Simulation summary

## Y7Ir2Te2 [Imm2]
r2SCAN results
elastic constant C44: 25.6 GPa
elastic constant C55: 37.7 GPa
elastic constant C66: 44.1 GPa

## Ir₃InB [R-3m, no. 166]
r2SCAN results
elastic constant C11: 408 GPa
elastic constant C12: 180 GPa
elastic constant C13: 118 GPa
elastic constant C33: 364 GPa
elastic constant C44: 60.2 GPa
elastic constant C14: -1.8 GPa

## MgAg₆Ga₂ [C2/m, no. 12]
r2SCAN results
elastic constant C44: 40.2 GPa
elastic constant C55: 16.2 GPa
elastic constant C66: 41.4 GPa
elastic constant C15: 18.3 GPa
elastic constant C25: -0.7 GPa
elastic constant C35: -13.5 GPa

## Fe5Sn(PO4)6 [R3]
r2SCAN+U results
elastic constant C15: 8.6 GPa

## MnTeO3 [Pnma]
r2SCAN+U results
elastic constant C11: 155 GPa
elastic constant C12: 50.8 GPa
elastic constant C13: 58.8 GPa
elastic constant C22: 118 GPa
elastic constant C23: 69.7 GPa
elastic constant C33: 148 GPa

## Sr2AuGe [P21/m]
r2SCAN results
elastic constant C11: 65.2 GPa
elastic constant C12: 27.7 GPa
elastic constant C13: 26.7 GPa
elastic constant C22: 81.5 GPa
elastic constant C23: 26.6 GPa
elastic constant C33: 63.8 GPa

## BaCuAgSb₂ [P4/nmm, no. 129]
r2SCAN+rVV10 results
elastic constant C11: 93.6 GPa
elastic constant C12: 46.2 GPa
elastic constant C13: 51.1 GPa
elastic constant C33: 90.7 GPa
elastic constant C44: 37.7 GPa
elastic constant C66: 28.5 GPa

## LaY₅Al₆ [Immm, no. 71]
r2SCAN results
elastic constant C44: 64.8 GPa
elastic constant C66: 64.5 GPa

## AuInSnSe₃ [Cmcm, no. 63]
r2SCAN+rVV10 results
elastic constant C44: 16.5 GPa
elastic constant C55: 22.5 GPa
elastic constant C66: 20.8 GPa

## SnSeS [P6₃mc, no. 186]
r2SCAN+rVV10 results
elastic constant C11: 123 GPa
elastic constant C12: 33.6 GPa
elastic constant C13: 12.2 GPa
elastic constant C33: 28.2 GPa
elastic constant C44: 10.3 GPa

## RuBr₃ [P6₃/mcm, no. 193]
r2SCAN+rVV10 results
elastic constant C11: 29.6 GPa
elastic constant C12: 9.2 GPa
elastic constant C13: 9.2 GPa
elastic constant C33: 90.1 GPa
elastic constant C44: 6.0 GPa

## Y₃Zn₉In₂ [Immm, no. 71]
r2SCAN results
elastic constant C11: 148 GPa
elastic constant C12: 68.9 GPa
elastic constant C13: 30.1 GPa
elastic constant C22: 96.0 GPa
elastic constant C23: 60.2 GPa
elastic constant C33: 154 GPa

## Ni₆GaAl₂ [P-3m1, no. 164]
r2SCAN results
remark: elastically unstable
elastic constant C11: 327 GPa
elastic constant C12: 149 GPa
elastic constant C13: 101 GPa
elastic constant C33: 366 GPa
elastic constant C44: 44.4 GPa
elastic constant C14: -67.1 GPa

## Sr₂In₂Bi₂As [C2/m, no. 12]
r2SCAN+rVV10 results
elastic constant C44: 22.7 GPa
elastic constant C55: 20.9 GPa
elastic constant C66: 7.7 GPa
elastic constant C15: 13.9 GPa
elastic constant C25: -6.8 GPa
elastic constant C35: -5.8 GPa

## Pb₆S₅ [C2/m, no. 12]
r2SCAN+rVV10 results
elastic constant C44: 40.0 GPa
elastic constant C55: 41.0 GPa
elastic constant C66: 18.7 GPa
elastic constant C15: -24.1 GPa
elastic constant C25: 23.1 GPa
elastic constant C35: -0.4 GPa

## V₂O₃F₃ [P1, no. 1]
r2SCAN+U results
elastic constant C24: -20.8 GPa
elastic constant C25: 2.4 GPa
elastic constant C26: -0.2 GPa
elastic constant C34: -2.7 GPa
elastic constant C35: -8.2 GPa
elastic constant C36: -10.5 GPa

## SrAu₂Ge₂ [P4/nmm, no. 129]
r2SCAN results
elastic constant C11: 115 GPa
elastic constant C12: 48.6 GPa
elastic constant C13: 71.3 GPa
elastic constant C33: 121 GPa
elastic constant C44: 20.0 GPa
elastic constant C66: 22.2 GPa

## Ca₃MnTa₃N₈ [R-3m, no. 166]
r2SCAN results
elastic constant C11: 406 GPa
elastic constant C12: 86.0 GPa
elastic constant C13: 87.1 GPa
elastic constant C33: 340 GPa
elastic constant C44: 116 GPa
elastic constant C14: -25.0 GPa

## Al₄SnSe₇ [Pc, no. 7]
r2SCAN+rVV10 results
elastic constant C46: 0.2 GPa

## Ba8Ca3 [C2/m]
r2SCAN results
elastic constant C46: -1.4 GPa

## La3C2 [P-3m1]
r2SCAN+rVV10 results
elastic constant C11: 105 GPa
elastic constant C12: 36.1 GPa
elastic constant C13: 11.2 GPa
elastic constant C33: 54.9 GPa
elastic constant C44: 4.1 GPa
elastic constant C14: -1.5 GPa

## CsGaUO₂(PO₄)₂ [P-1, no. 2]
r2SCAN results
elastic constant C45: -2.9 GPa
elastic constant C46: -5.9 GPa
elastic constant C56: 0.5 GPa

## DyNiC₂ [Amm2, no. 38]
r2SCAN results
elastic constant C11: 229 GPa
elastic constant C12: 70.9 GPa
elastic constant C13: 84.2 GPa
elastic constant C22: 407 GPa
elastic constant C23: 165 GPa
elastic constant C33: 346 GPa

## Ba₂PtSn₃ [Pmm2, no. 25]
r2SCAN results
elastic constant C11: 75.1 GPa
elastic constant C12: 18.9 GPa
elastic constant C13: 54.3 GPa
elastic constant C22: 58.8 GPa
elastic constant C23: 16.7 GPa
elastic constant C33: 98.0 GPa